DFT results

Compound & Space group & Method & Result \\
\hline
C$_{12}$H$_{10}$N$_2$O$_5$ & P$\bar{1}$ & r²SCAN+rVV10 & unit-cell volume (58 atoms) 542.9 Å³; volume per atom 9.360 Å³ \\
tetragonal SrSnO$_3$ & - & PBEsol+D3(BJ) & unit-cell volume (20 atoms) 259.1 Å³ \\
TaP & P-6m2 & DFT (PBE) & unit-cell volume (Z = 1) 31.86 Å³; volume per atom 15.93 Å³ \\
CuSn2 & Fm-3m & DFT (r2SCAN) & unit-cell volume 265.5 Å³; number of formula units Z 4 \\